- Cc Cu2SiS3(010) on Pnma GeS(001): r²SCAN+rVV10 with HSE06 band edges valence offset (film less substrate) -0.688 eV, conduction offset (film less substrate) 0.130 eV
- zinc-blende GaP (F-43m): LDA static dielectric constant 12.5 [expt.: static permittivity 11.1 (zincblende, 300 K)]
- Co5AlSi2 (P4/mmm), double counting: fixed, bands: pbesol, kelvin: 600: PBEsol+DMFT at 600 K with a fixed double counting, paramagnetic paramagnet's gap by DMFT 0.0 eV, mass enhancement by DMFT 3.43, electronic heat capacity coefficient γ by DMFT, per formula unit 69.2 mJ/(mol K²), paramagnet's largest lasting local moment along one axis by DMFT 1.40 μB, largest instantaneous local moment along one axis by DMFT 1.79 μB
- Cu2GeO3 (P-1), temperature: 300: Boltzmann equation in r²SCAN mean width of the phonons, as a share of their frequency, at 300 K by the Boltzmann equation in r2SCAN 2.91 %, share of the lattice thermal conductivity that is tunnelling between modes at 300 K by the Boltzmann equation in r2SCAN 5.64 %
- ordered Fe₅Al₀.₅Ga₂.₅ (Immm, #71): r²SCAN (remark: doubtful: it relaxed to a cell whose proportions differ from the given one's by over 8%) density of states within about 0.4 eV of the Fermi level 0.490 states/eV per atom, spin polarisation near the Fermi level -34.96 %, largest spin moment on one atom 2.734 μB
- LaPdTl (P6̄2m, #189): r²SCAN states at the Fermi level 0.71 per eV per atom
- C₁₃H₇Cl₃O₃ (P1̄, #2): r²SCAN+rVV10 mean Bader basin volume (C) 9.4 Å³, mean Bader basin volume (H) 6.6 Å³, mean Bader basin volume (O) 14.5 Å³, mean Bader basin volume (Cl) 27.1 Å³
- ordered Hf₀.₇₅Ti₀.₂₅O₂ (I4̄2m, #121): r²SCAN calculated band gap 3.88 eV
- alpha-silver antimony sulfide (C2/c, #15), Sb 3d5/2 XPS peak: HSE06 binding energy from the valence band top 525.81 eV
- SmAuAl (Pnma, #62): r²SCAN (remark: metallic, and in good metals electrons carry most of the heat) electronic thermal conductivity by Wiedemann Franz at 300 K 13 W/(m K), bulk over shear modulus 2.12, longitudinal sound speed 4.01 km/s, transverse sound speed 2.16 km/s, mean sound speed 2.41 km/s, Debye temperature 258 K, minimum lattice thermal conductivity 0.60 W/(m K)
- CaGeTe₂ (P1, #1): GGA-PBEsol (remark: doubtful) static dielectric constant 35.0
- Li₂CuNiO₄ (C2/c, #15): r²SCAN+U shifted to the HSE06 gap calculated onset above band gap 0.46 eV, onset of direct absorption at 10 per μm 2.62 eV, direct absorption at 589 nm 0.00 per μm, efficiency of an ideal solar cell 0.5 μm thick by direct absorption 10.9 %